Hf2MoIn (space group P4/mmm), at 6 gigapascals by DFT-HSE06 → density of states within about 0.2 eV of the Fermi energy 0.377 states/eV per atom, mean Fermi velocity ⟨vF⟩ 5.291 10⁵ m/s
CaIrSn3 (space group I4mm), (100) slab, thickness t = 7.1 Å by DFT (LDA) (remark: doubtful: the cells may differ in a second way, such as a distortion that only some of them made, so their differences needn't come from the stated change) → density of states within about 0.2 eV of the Fermi energy 0.527 states/eV per atom